Simulation summary

Within r²SCAN, YBO3 [Pnma] is found to have a magnetic moment of 0.00 μB/atom.
Within r²SCAN, La4In2O4Te3 [I4/mmm] is found to have a magnetic moment of 0.00 μB/atom.
Within r²SCAN, the bismuth cadmium oxide Bi2CdO6 [Pnnm, #58] is found to have a magnetic moment of 0.00 μB/atom.
Ba2CdPuS5 [Cmc21] was studied in r²SCAN+rVV10, where its magnetic moment equals 0.44 μB/atom.
full-Heusler Ru2VGe was studied in optB88-vdW, where its magnetic moment equals 0.25 μB/atom.
SrMnZnSb [P4/nmm] was studied in r²SCAN (remark: not the ground state), where its magnetic moment equals 0.82 μB/atom.
Within r²SCAN+U, FrVMo2O8 [P-3m1] is found to have a magnetic moment of 0.00 μB/atom.
Within r²SCAN, intermetallic LuScIr2 [Fm-3m, #225] is found to have a magnetic moment of 0.00 μB/atom.